First-principles data

WC run on monoclinic LaZrTaN₃ [#11], neutral La vacancy (VLa), supercell of 24 atoms finished: density of states within about 0.4 eV of the Fermi energy = 0.348 states/eV per atom